At the PET-MAD-S 1.6 (machine-learned potential) level, tetragonal Cs₂LiYCl₆ [I4/mmm] shows a cell volume V of 577.8 Å³ and a number of atoms in the cell of 20.